Computed values

## tetragonal FeGeSbO6 in No. 102
r²SCAN+U, with HSE06's ε∞ results
highest phonon frequency at Γ with the non-analytical term correction: 797 cm-1
refractive index for light polarised along the slowest principal axis: 2.18

## AlVO3 in R-3
r²SCAN+U, with HSE06's ε∞ results
highest phonon frequency at Γ with the non-analytical term correction: 825 cm-1
refractive index for light polarised along the slowest principal axis: 2.11